Crystal & Space group & Theory & Result \\
\hline
MoTi$_2$ZrGe$_8$ & C222, No. 21 & r2SCAN & electronic density of states near the Fermi level (within about 0.4 eV) 0.387 states/eV per atom; energy relative to the composition-weighted average of ZrTiGe$_4$ and TiMoGe$_4$ in their F222 forms -4.875 meV/atom \\
Ni5Zn2Si & I4/mmm & r2SCAN & density of states at the Fermi level 0.51 per eV per atom \\